* hexagonal TaZrB4 (P6/mmm, #191): mBEEF cell volume (6 atoms) 57.02 Å³
* hcp Zr: r²SCAN cell volume 47.00 Å³, number of atoms in the cell 2, volume per atom 23.50 Å³
* orthorhombic Al5Si (Cmmm, #65): MACE-MPA-0 (machine-learned potential) cell volume (Z = 2) 190.3 Å³
* beta-CuPd: PBEsol cell volume (Z = 1) 26.16 Å³, volume per atom 13.08 Å³
* orthorhombic Ti3VN2 (Imma, #74): PET-OMAD-S (machine-learned potential) cell volume (Z = 4) 278.3 Å³
* tetragonal YTe2 (P4/nmm, #129): r2SCAN+rVV10 cell volume (6 atoms) 173.5 Å³, volume per atom 28.92 Å³
* orthorhombic Mg2CdY3Cu3 (Amm2, #38): PET-OMAD-S (machine-learned potential) cell volume 367.7 Å³, number of formula units Z 2
* t-Te: rVV10 cell volume (3 atoms) 107.2 Å³